Calculated properties

compound & symmetry & theory & result \\
\hline
C4H14Cl4HgN2 & P21/c & r2SCAN+rVV10 & 50 K vibrational entropy 60 J/(mol K); 100 K vibrational entropy 150 J/(mol K); 200 K vibrational entropy 282 J/(mol K); 298 K vibrational entropy 378 J/(mol K); 600 K vibrational entropy 598 J/(mol K); 1000 K vibrational entropy 815 J/(mol K) \\
BaMg3Rh2 & Cmcm & r2SCAN & energy above the convex hull 76 meV/atom; cohesive energy 3.32 eV atom⁻¹; D(E$_{F}$) 0.35 per eV per atom; bare Sommerfeld coefficient 4.86 mJ/(mol K²); crystal density 5.26 g/cm^3 \\
rhombohedral trihafnium tetranitride (Hf3N4) & #166 & r2SCAN, harmonic, at constant volume & C$_{v}$ (r2SCAN, harmonic, T = 298 K) 130.9 J/(mol K) \\
orthorhombic Y$_{2}$AlSn & #38 & r2SCAN & energy above the convex hull 54 meV/atom; cohesive energy 4.48 eV atom⁻¹; D(E$_{F}$) 0.64 per eV per atom; bare Sommerfeld coefficient 6.00 mJ/(mol K²); crystal density 5.09 g/cm^3; DFT+SOC formation energy -0.712 eV atom⁻¹ \\